First-principles data

half-Heusler MgCuSb
functional: PBEsol
volume of the unit cell: 233.9 Å³
number of atoms in the cell: 12
volume per atom: 19.49 Å³

Cu3Sn [P63/mmc]
functional: PBE
cell volume V: 117.2 Å³
number of atoms in the cell: 8

ordered Zr0.2Ti0.8N [Immm]
functional: PBE
volume of the conventional unit cell (20 atoms): 203.2 Å³
volume per atom: 10.16 Å³

GeSc2S2Te2 [Imm2]
functional: PBEsol
unit cell volume: 336.0 Å³
number of atoms in the cell: 14

ZnNi2O4 [P1]
functional: r2SCAN+U
unit cell volume (42 atoms): 414.1 Å³

Ba2Ag4CuGe3 [P-4m2]
functional: SCAN
cell volume V: 222.4 Å³
number of atoms in the cell: 10
volume per atom: 22.24 Å³

LiNb3O8 [P21/c]
functional: r2SCANh
unit cell volume: 546.2 Å³
number of atoms in the cell: 48
volume per atom: 11.38 Å³

BaCu2O2 [I41/amd]
functional: r2SCAN
unit cell volume: 329.2 Å³
number of atoms in the cell: 20
volume per atom: 16.46 Å³

cinnabar CdTe [P3121]
functional: rMS-RPBEl
cell volume: 190.6 Å³
number of formula units Z: 3

WMo [Pmm2]
functional: EAM (force field)
cell volume: 126.9 Å³
number of formula units Z: 4

Tl3NpF8 [I4/mmm]
functional: r2SCAN
volume of the conventional unit cell: 453.8 Å³
number of atoms in the cell: 24

matlockite (PbFCl) [P4/nmm]
functional: PET-OMAD-S (machine-learned potential)
unit cell volume: 119.2 Å³
number of atoms in the cell: 6

Sr2RuZnO6 [I4/m]
functional: PBEsol
conventional cell volume (Z = 2): 241.0 Å³
volume per atom: 12.05 Å³

W3P [I-42m]
functional: r2SCAN
unit-cell volume: 465.3 Å³
number of atoms in the cell: 32

LiAgZnGeTe4 [I-4]
functional: HSE06
cell volume: 482.0 Å³
number of formula units Z: 2
volume per atom: 30.13 Å³

Sr2Mg2HfScAu4 [C222]
functional: PET-OMat-S (machine-learned potential)
cell volume (20 atoms): 497.0 Å³

MnPtGe2O6 [Cmmm]
functional: r2SCAN
cell volume (20 atoms): 209.2 Å³

In2Te3 [Imm2]
functional: MACE-MPA-0 (a learned potential that was trained on PBE), at its own relaxed structure and not DFT's
conventional cell volume: 371.8 Å³
number of atoms in the cell: 10

Zn3V2O8 [R-3m]
functional: HSE06
cell volume (hexagonal axes): 434.7 Å³
number of formula units Z: 3
volume per atom: 11.15 Å³

Bi2S3 [R-3c]
functional: PET-OMAD-S (machine-learned potential)
volume of the unit cell (hexagonal axes, Z = 6): 809.8 Å³

La3SbO4Cl4 [Pmm2]
functional: r2SCAN
unit-cell volume (12 atoms): 232.7 Å³

FeCoMnNi [Pmmm]
functional: MACE-MPA-0 (machine-learned potential)
unit cell volume (4 atoms): 46.09 Å³

Cd4As2Br3 [Pa-3]
functional: OFR2
volume of the unit cell: 1999 Å³
number of formula units Z: 8

BaSe3 [P-421m]
functional: PBEsol
cell volume V: 215.4 Å³
number of formula units Z: 2

BaScCu2Si2 [P-3m1]
functional: HISS
cell volume V: 120.8 Å³
number of formula units Z: 1
volume per atom: 20.14 Å³

InGaSb2O8 [P-1]
functional: PBEsol
volume of the unit cell: 139.5 Å³
number of formula units Z: 1

Ti3SiC [Cmcm]
functional: r2SCAN
cell volume: 270.2 Å³
number of atoms in the cell: 20

B2 ScPt [Pm-3m]
functional: MACE-MPA-0 (a learned potential that was trained on PBE), at its own relaxed structure and not DFT's
volume of the conventional unit cell (2 atoms): 35.78 Å³

Cs2MnF6 [Fm-3m]
functional: r2SCAN+U
cell volume: 715.7 Å³
number of atoms in the cell: 36

NbVP2S6 [C2]
functional: r2SCAN+rVV10
cell volume (Z = 2): 392.0 Å³

Sr4Se3O [Pm-3m]
functional: PBE
unit cell volume: 227.5 Å³
number of atoms in the cell: 8

SrNb2O6 [P-31m]
functional: r2SCAN
volume of the conventional unit cell: 129.6 Å³
number of atoms in the cell: 9
volume per atom: 14.40 Å³